{"compound": "KPrH2", "space_group": "P-3m1", "method": "MACE-MPA-0 (machine-learned potential)", "unit cell volume (4 atoms) [Å³]": 93.61}
{"compound": "CoZnO2", "space_group": "Cm", "method": "GGA-PBEsol", "unit cell volume (Z = 2) [Å³]": 91.76}